DFT results

| Crystal | Symmetry | Functional | Unit cell volume [Å³] | Number of atoms in the cell | Volume per atom [Å³] |
|---|---|---|---|---|---|
| Zn<sub>2</sub>TeO<sub>5</sub> | P2<sub>1</sub> | r²SCAN | 367.0 | 32 | 11.47 |